Computed values

With r2SCAN, we obtain for rhombohedral MnCo3Sb12 [No. 148] a cell volume per atom of 24.0 Å^3/atom. Calculations on holes in WMo2Te6 [P3m1] with r2SCAN + spin-orbit coupling (remark: The undoped crystal's own electrons and holes change the coefficient by 10 μV/K or more up to 10¹⁸ per cm³ at 600 K and up to 10¹⁹ at 900 K, and the second set's often at heavier doping and lower temperature too. Those values hang on the gap, and on giving electrons and holes the same relaxation time. r2SCAN usually makes a gap too narrow. HSE06 gives these bands a gap of 0.87 eV) yield a Seebeck coefficient at 600 K and a carrier concentration of 1e+18 cm⁻³ of 457 uV/K, a Seebeck coefficient at 600 K and a carrier concentration of 1e+19 cm⁻³ of 281 uV/K, a Seebeck coefficient at 600 K and a carrier concentration of 1e+20 cm⁻³ of 114 uV/K and a Seebeck coefficient at 600 K and a carrier concentration of 1e+21 cm⁻³ of 93 uV/K. Calculations on monoclinic Ni5Si2 [No. 15] with r2SCAN yield a g(E_F) of 0.48 per eV per atom. Calculations on orthorhombic BaP4Te2 [No. 62] with r2SCAN + spin-orbit coupling (remark: The undoped crystal's own electrons and holes change the coefficient by 10 μV/K or more up to 10¹⁸ per cm³ at 900 K, and the second set's often at heavier doping and lower temperature too. Those values hang on the gap, and on giving electrons and holes the same relaxation time. r2SCAN usually makes a gap too narrow. HSE06 gives these bands a gap of 1.64 eV) yield a S (undoped, 900 K) of -156 uV/K. With r2SCAN+rVV10, we obtain for triclinic KPdH2Cl8 [No. 2] an energy above the hull (EAH) of 79 meV per atom, a cohesive energy per atom of 2.53 eV/atom and a mass density of 2.59 g/cm^3. With HSE06, we obtain for CdZn4S3Te2 [R3m] (+1.5% biaxial strain in the (11-20) plane, other dimensions held) a computed min. direct gap of 1.143 eV, an E(ε) − E(0) of 4.577 meV per atom and an avg. in-plane stress (+ = tension) of 1.927 GPa. With r2SCAN, we obtain for K2TlCdF5 [Immm] a computed SOC-corrected minimum direct gap of 4.69 eV. With r2SCAN, we obtain for V_O (q = 0) in orthorhombic BaTa6O16 [No. 38] (site 4d at 0 0.19 0.58, O-rich) a defect formation enthalpy ΔH_f of 5.46 eV.